First-principles data

- β-O: BEEF-vdW maximum atom-resolved spin moment 0.821 μ_B, ΔE relative to C2/m 4.90 meV atom⁻¹
- Mg2CrPd9 (space group P4/mmm): DFT (r2SCAN) (remark: metallic, and in good metals electrons carry most of the heat) bulk modulus divided by modulus of rigidity 3.07, longitudinal wave velocity 4.71 km s⁻¹, transverse sound velocity 2.25 km s⁻¹, mean acoustic wave velocity 2.53 km s⁻¹, characteristic Debye temperature Θ 305 K, lower limit of lattice thermal conductivity 0.84 W/(m·K)
- Sr2Rh3ZnGa4 (space group P-4m2): DFT (r2SCAN) ε1 at 633 nm -7.5, imaginary permittivity ε″ at 633 nm 13
- Ni4GaGe3 (space group Pmc21): DFT (r2SCAN) width of the hyperbolic region 0.00 eV, avg. Im ε_inter for λ from 800 to 2500 nm 34